DFT results

Ta3Ni (space group Pm-3n) by DFT (PBEsol) -> computed band gap 0.0 eV
MgMn6Se5Te2 (space group R3m) by hybrid DFT (HSE06) (remark: not the ground state) -> computed band gap 1.1 eV
ordered In0.875Al0.125N (space group Amm2) by hybrid DFT (HSE06) -> computed band gap 0.9 eV
Ac2O2S (space group P-3m1) by hybrid DFT (HSE06) -> computed band gap 4.1 eV